Simulation summary

* Ni2PdIn2 in P3m1: PBEsol+DMFT largest lasting magnetic moment of any d shell in the paramagnetic regime 0.094 Bohr magnetons, max. instantaneous d moment 0.988 Bohr magnetons, quasiparticle mass renormalisation 1.343
* MnIr4Al5 in P4/mmm: PBEsol+DMFT largest lasting magnetic moment of any d shell in the paramagnetic regime 1.590 Bohr magnetons, max. instantaneous d moment 2.361 Bohr magnetons, quasiparticle mass renormalisation 2.598
* Ti3InN in Pm-3m: PBEsol+DMFT largest lasting magnetic moment of any d shell in the paramagnetic regime 0.271 Bohr magnetons, max. instantaneous d moment 1.624 Bohr magnetons, quasiparticle mass renormalisation 1.338
* Ru3Ir2Co2 in R-3m: PBEsol+DMFT largest lasting magnetic moment of any d shell in the paramagnetic regime 0.572 Bohr magnetons, max. instantaneous d moment 1.594 Bohr magnetons, quasiparticle mass renormalisation 1.525